First-principles data

r²SCAN+rVV10 run on RaAgO2 (radium silver oxide) [No. 63] finished: volume of the unit cell = 303.7 Å³, number of atoms in the cell = 16
r²SCAN run on Pd3Au8 intermetallic [No. 12] finished: conventional cell volume = 368.5 Å³, number of atoms in the cell = 22, volume per atom = 16.75 Å³
HSE06 run on InGa2BP4 [No. 6] finished: unit cell volume (8 atoms) = 153.4 Å³, volume per atom = 19.17 Å³
r²SCAN run on SnCdTeSe [No. 123] finished: cell volume V (4 atoms) = 110.5 Å³
PET-MAD-S 1.6 (machine-learned potential) run on Ba2TiSnO6 [P4/mmm] finished: volume of the unit cell = 134.5 Å³, number of formula units Z = 1, volume per atom = 13.45 Å³
rMS-RPBEl run on CaAuZn2Si (calcium gold zinc silicide) [No. 107] finished: cell volume V = 190.2 Å³, number of atoms in the cell = 10
r²SCAN run on BaBiPuO6 (barium bismuth plutonium oxide) [No. 163] finished: unit cell volume = 326.7 Å³, number of atoms in the cell = 18
r²SCAN+rVV10 run on Nb2NiAl3 intermetallic [No. 194] finished: cell volume V (Z = 2) = 177.1 Å³
PBEsol run on Zr [Fm-3m] finished: volume of the unit cell = 88.63 Å³, number of atoms in the cell = 4
HSE06 run on SrNi2Si2N [No. 139] finished: unit cell volume = 172.0 Å³, number of atoms in the cell = 12, volume per atom = 14.34 Å³
HSE06+D3(BJ) run on Cd5HgS6 (cadmium mercury sulfide) [No. 1] finished: volume of the unit cell (Z = 1) = 248.4 Å³, volume per atom = 20.70 Å³
PET-MAD-S 1.6 (machine-learned potential) run on CdHg3Se3Te [R3m] finished: unit cell volume (hexagonal axes) = 743.4 Å³, number of atoms in the cell = 24, volume per atom = 30.98 Å³
AM05 run on MoRuPt4Si6 (molybdenum ruthenium platinum silicide) [No. 6] finished: cell volume V (Z = 1) = 172.5 Å³
PBEsol run on Sr6Ir3Zn2Cd [Cm] finished: unit cell volume (Z = 2) = 780.4 Å³
PBEsol run on WMoSi4 (tungsten molybdenum silicide) [No. 123] finished: cell volume V = 79.88 Å³, number of atoms in the cell = 6
r²SCAN+SOC run on Cs2Ca2H2Cl3F [No. 12] finished: conventional cell volume (Z = 2) = 513.6 Å³
r²SCAN+rVV10 run on cobalt thiophosphate [No. 12] finished: volume of the conventional unit cell (Z = 4) = 378.2 Å³
HSE06 run on InGa4N5 (indium gallium nitride) [No. 8] finished: volume of the unit cell = 242.2 Å³, number of formula units Z = 2, volume per atom = 12.11 Å³
MS1 run on ZrTa2W3 intermetallic [No. 123] finished: unit-cell volume (Z = 1) = 103.0 Å³, volume per atom = 17.17 Å³
PBEsol run on In5AlN3As3 [No. 157] finished: conventional cell volume (Z = 1) = 241.6 Å³
r²SCAN run on TiCoMo intermetallic [No. 74] finished: unit cell volume = 172.1 Å³, number of formula units Z = 4
r²SCAN run on Hf2ZrNiPd3As4 [No. 6] finished: conventional cell volume (Z = 1) = 193.4 Å³
HSE06 run on GaHfZr2N4 (gallium hafnium zirconium nitride) [No. 10] finished: volume of the unit cell (8 atoms) = 90.29 Å³
MACE-MPA-0 (machine-learned potential) run on IrRhNiAl3 intermetallic [No. 156] finished: cell volume = 79.63 Å³, number of atoms in the cell = 6